| Formula | Space group | Theory | Remark | Result |
|---|---|---|---|---|
| CoCrH2O4 | P-3m1 | r2SCAN+U | - | E_hull 24 meV atom⁻¹; ρ_calc 4.58 g cm⁻³ |
| rubidium magnesium chloride (Rb3MgCl5) | I4/mcm | r2SCAN+rVV10 | - | E_hull 21 meV atom⁻¹; cohesive energy (E_coh) 3.49 eV atom⁻¹; ρ_calc 2.83 g cm⁻³ |
| potassium plutonium oxide (K4PuO6) | R-3c | DFT-r2SCAN | - | E_hull 71 meV atom⁻¹; cohesive energy (E_coh) 4.15 eV atom⁻¹; ρ_calc 4.11 g cm⁻³; ΔH_f (incl. SOC) -2.084 eV atom⁻¹ |
| vacancy-ordered double perovskite rubidium hexabromopalladate | Fm-3m | r2SCAN+rVV10 | - | E_hull 0.0 meV atom⁻¹; cohesive energy (E_coh) 2.82 eV atom⁻¹; ρ_calc 4.59 g cm⁻³ |
| C22H16CoN14S2 | P-1 | r2SCAN+rVV10 | - | E_hull 266 meV atom⁻¹; cohesive energy (E_coh) 5.11 eV atom⁻¹; ρ_calc 1.75 g cm⁻³ |
| C6F12Te2 | P2_1/c | r2SCAN+rVV10 | - | E_hull 325 meV atom⁻¹; cohesive energy (E_coh) 4.42 eV atom⁻¹; ρ_calc 3.37 g cm⁻³; ΔH_f (incl. SOC) -1.320 eV atom⁻¹ |
| C6H12N2S2 | P2_1/c | r2SCAN+rVV10 | - | E_hull 147 meV atom⁻¹; cohesive energy (E_coh) 4.20 eV atom⁻¹; ρ_calc 1.50 g cm⁻³ |
| C10H15NO | P2_1 | r2SCAN+rVV10 | - | E_hull 213 meV atom⁻¹; cohesive energy (E_coh) 4.52 eV atom⁻¹; ρ_calc 1.28 g cm⁻³ |
| BrHSeSr | C2/m | r2SCAN+rVV10 | - | E_hull 67 meV atom⁻¹; cohesive energy (E_coh) 3.56 eV atom⁻¹; ρ_calc 3.52 g cm⁻³ |
| C12H12CoN8O2 | P2_1/c | r2SCAN+rVV10 | - | E_hull 294 meV atom⁻¹; cohesive energy (E_coh) 4.88 eV atom⁻¹; ρ_calc 1.85 g cm⁻³ |
| HoS4SiTl | P2_1/m | r2SCAN+rVV10 | 4f levels left out | E_hull 0.0 meV atom⁻¹; ρ_calc 5.24 g cm⁻³; ΔH_f (incl. SOC) -1.336 eV atom⁻¹ |
| titanium tin oxide (TiSn3O8) | Immm | DFT-r2SCAN | - | E_hull 28 meV atom⁻¹; cohesive energy (E_coh) 5.31 eV atom⁻¹; ρ_calc 6.30 g cm⁻³; ΔH_f (incl. SOC) -2.200 eV atom⁻¹ |
| Br2O2ScV | Pmm2 | r2SCAN+U+rVV10 | - | E_hull 16 meV atom⁻¹; ρ_calc 4.17 g cm⁻³ |
| H2LiPSe2 | C2/m | r2SCAN+rVV10 | - | E_hull 8 meV atom⁻¹; cohesive energy (E_coh) 2.98 eV atom⁻¹; ρ_calc 3.02 g cm⁻³ |
| potassium gallium selenide (K3GaSe3) | C2/m | r2SCAN+rVV10 | - | E_hull 0.0 meV atom⁻¹; cohesive energy (E_coh) 3.25 eV atom⁻¹; ρ_calc 3.19 g cm⁻³ |
| C12H16MgO8 | P2_1/c | r2SCAN+rVV10 | - | E_hull 192 meV atom⁻¹; cohesive energy (E_coh) 4.78 eV atom⁻¹; ρ_calc 1.61 g cm⁻³ |